First-principles data

Q: What does r2SCAN meta-GGA give for CsNO₂ (space group P3₁21)?
A: The B/G is 2.38, the longitudinal wave velocity is 2.78 km s⁻¹, the vt is 1.44 km s⁻¹, the average speed of sound is 1.62 km s⁻¹, the Debye temperature TD is 177 K and the theoretical minimum κL is 0.43 W/(m K).